{"formula": "ZrNi4Al3", "sg": "R-3m", "xc": "DFT (r2SCAN)", "R at λ = 450 nm [%]": 43, "R at λ = 550 nm [%]": 51, "R at λ = 633 nm [%]": 51, "R at λ = 650 nm [%]": 51}
{"formula": "Sc2TeSe", "sg": "P63/mmc", "xc": "DFT (r2SCAN)", "R at λ = 450 nm [%]": 20, "R at λ = 550 nm [%]": 41, "R at λ = 633 nm [%]": 51, "R at λ = 650 nm [%]": 52}
{"formula": "Ba4Mg3Ga", "sg": "P4/mmm", "xc": "DFT (r2SCAN)", "R at λ = 450 nm [%]": 55, "R at λ = 550 nm [%]": 57, "R at λ = 633 nm [%]": 52, "R at λ = 650 nm [%]": 51}
{"formula": "IrNb3Te6", "sg": "P6322", "xc": "DFT (r2SCAN)", "R at λ = 450 nm [%]": 46, "R at λ = 550 nm [%]": 40, "R at λ = 633 nm [%]": 40, "R at λ = 650 nm [%]": 42}
{"formula": "NbZn7", "sg": "Fm-3m", "xc": "DFT (r2SCAN)", "R at λ = 450 nm [%]": 51, "R at λ = 550 nm [%]": 44, "R at λ = 633 nm [%]": 44, "R at λ = 650 nm [%]": 45}
{"formula": "ScZrCoCu", "sg": "F-43m", "xc": "DFT (r2SCAN)", "R at λ = 450 nm [%]": 38, "R at λ = 550 nm [%]": 47, "R at λ = 633 nm [%]": 56, "R at λ = 650 nm [%]": 56}
{"formula": "Y2AuGa", "sg": "Amm2", "xc": "DFT (r2SCAN)", "R at λ = 450 nm [%]": 42, "R at λ = 550 nm [%]": 58, "R at λ = 633 nm [%]": 53, "R at λ = 650 nm [%]": 53}
{"formula": "La3Pt2Ga3", "sg": "Cmcm", "xc": "DFT (r2SCAN)", "R at λ = 450 nm [%]": 40, "R at λ = 550 nm [%]": 49, "R at λ = 633 nm [%]": 61, "R at λ = 650 nm [%]": 62}